With r2SCAN, we obtain for cubic PdIr$_{3}$ (space group Pm$\bar{3}$m, cubic) a volume of the unit cell (Z = 1) of 57.39 Å³.